Crystal	Space group	Functional	Remark	Result
Ag2Hg5Al4Se12	P2_1	r2SCAN+rVV10	-	magnetic moment per formula unit 0.00 μB
SrRu2B2	Fddd	r2SCAN meta-GGA	-	total magnetic moment per formula unit 0.00 μB
Co2PdPt	Cmmm	r2SCAN meta-GGA	-	total magnetic moment per formula unit 4.8 μB
FePtNi14	Amm2	GGA-PBEsol	another spin order may be lower	magnetic moment per formula unit 11.57 μB
CsGaI4	I-4	r2SCAN+rVV10	-	magnetic moment 0.00 μB/formula unit
Ti29N30	P-1	r2SCAN meta-GGA	-	net magnetic moment 0.00 μB per formula unit
MnFeCo3Ni3	P4mm	r2SCAN meta-GGA	another spin order may be lower	magnetic moment per formula unit 13.29 μB
Ti2Fe2H	Pmma	r2SCAN meta-GGA	-	total magnetic moment 1.54 μB/formula unit
Ti6N5	C2/m	r2SCAN meta-GGA	-	net magnetic moment 0.00 μB per formula unit
Sn(OH)Cl	C2/m	r2SCAN+rVV10	-	total moment μ_tot 0.00 μB per formula unit
La4Ir2I	R-3m	r2SCAN+D4	-	magnetic moment per formula unit 0.00 μB
Sc2Mn2PbSi	Imma	r2SCAN+rVV10	another spin order may be lower	magnetic moment 7.44 μB per formula unit